Computed values

Within HSE06, Np2VCl8 (space group No. 12) is found to have a magnitude of the largest Np magnetic moment within atomic spheres of 3.67 Bohr magnetons and a magnitude of the largest V magnetic moment within atomic spheres of 2.50 Bohr magnetons. Within r²SCAN, Co3Sn2Se2 (space group No. 166) is found to have an average QTAIM atomic volume of Co of 12.2 Å^3, an average QTAIM atomic volume of Sn of 19.3 Å^3 and an average QTAIM atomic volume of Se of 20.3 Å^3. Within HSE06, BaCeSn2S6 (space group No. 26) is found to have a computed band gap Eg of 0.87 eV. Ba5Sb2Te (space group No. 63) was studied in r²SCAN+rVV10, where its G equals 15 GPa and its Young modulus equals 39 GPa. A Vac_B center in Ba2Ca(BO3)2 (space group No. 12) was studied in HSE06, where its trap depth Ec − Et (2+/1+) equals 5.43 eV, its trap level Et − Ev (1+/1−) equals 2.26 eV, its trap depth Ec − Et (1+/1−) equals 3.63 eV, its trap level Et − Ev (1−/3−) equals 2.94 eV and its trap depth Ec − Et (1−/3−) equals 2.96 eV. Within r²SCAN with HSE06 band edges, Nb on Ti's site in Ag2Ti4O9 (space group C2/m) (site 4i at 0.39 0 0.14) (remark: further charges may be stable) is found to have a trap level Et − Ev (1+/0) of 2.71 eV. AlAs (space group P42/mnm) was studied in r²SCAN, where its energy above the convex hull equals 73 meV atom⁻¹, its E_coh per atom equals 3.78 eV/atom and its ρ_calc equals 3.53 g cm⁻³. Experiment gives AlAs (phase not stated) a density of 3760 kg/m³ (4 K). Experiment gives AlAs (zincblende, F-43m) a cohesive energy of 4 eV per atom. Within r²SCAN, amorphous Fe83B10Si7 (remark: a learned potential made the glass) is found to have a density d of 7.27 g cm⁻³. Cs2HBO2 (space group No. 36) was studied in r²SCAN shifted to the HSE06 gap, where its threshold energy for direct absorption of 1 per micrometer equals 5.30 eV, its computed absorption onset relative to the band gap equals 0.13 eV, its threshold energy for direct absorption of 10 per micrometer equals 5.64 eV, its direct-transition absorption coefficient α(589 nm) equals 0.00 per μm and its ideal solar conversion efficiency of a 0.5 micron thick PV cell without phonon-assisted absorption equals 0.0 %. An Ag_Zn center in AgZn2InTe4 (space group No. 121) (optimal growth conditions for forming the defect) was studied in r²SCAN+rVV10 with HSE06 band edges, where its energy of formation for net charge 0 with the electron chemical potential at the VBM equals 0.71 eV and its energy of formation for net charge -1 with the electron chemical potential at the VBM equals 0.76 eV. Sc2MgRu (space group No. 123) was studied in r²SCAN, where its CIE L* equals 77, its CIELAB a* equals -2, its b* equals 8 and its C*ab equals 8. Within HSE06, Li3Rh2PaS6 (space group C2/m) is found to have a magnitude of the largest Rh magnetic moment within atomic spheres of 0.59 Bohr magnetons and a magnitude of the largest Pa magnetic moment within atomic spheres of 0.40 Bohr magnetons.